Calculated properties

In8Ge3 (space group #12); r²SCAN; cell volume (Z = 2): 535.2 Å³; volume per atom: 24.33 Å³
NbS2 (space group #205); GFN1-xTB (tight binding); cell volume: 205.6 Å³; number of atoms in the cell: 12
VF4 (space group #53); r2SCAN+U+rVV10; cell volume: 121.1 Å³; number of formula units Z: 2
K3Au3P2 (space group #166); GGA-PBE; cell volume (hexagonal axes): 675.4 Å³; number of formula units Z: 3
α-LiAlO2; r²SCAN; cell volume (hexagonal axes): 95.88 Å³; number of formula units Z: 3
BaCaAl4Si4O16 (space group #147); r2SCAN+rVV10; cell volume: 353.6 Å³; number of formula units Z: 1
zincblende InSb (space group #216); PET-OMat-S (machine-learned potential); cell volume: 292.0 Å³; number of atoms in the cell: 8
Sc2CBr2 (space group P-3m1); r2SCAN+rVV10; cell volume (5 atoms): 99.50 Å³; volume per atom: 19.90 Å³
C18H17N3O (space group #4); r2SCAN+rVV10; cell volume (Z = 2): 707.5 Å³; volume per atom: 9.070 Å³
ScPtSi (space group P-6m2); r²SCAN; cell volume (Z = 2): 99.90 Å³
TiTaNbC3 (space group #156); GGA-PBE; cell volume: 65.39 Å³; number of atoms in the cell: 6
Al2CTe (space group P-4m2); mBEEF; cell volume (4 atoms): 74.31 Å³
NiRh2Zn3 (space group P4/mmm); WC; cell volume (6 atoms): 75.88 Å³; volume per atom: 12.65 Å³
HfOS (space group #198); CHGNet 0.3.0 (machine-learned potential); cell volume (12 atoms): 185.5 Å³
LiRe2O2F6 (space group #5); r²SCAN; cell volume (Z = 2): 267.7 Å³
Ti4CrFe2Pt (space group R3m); GGA-PBE; cell volume (hexagonal axes, Z = 3): 331.8 Å³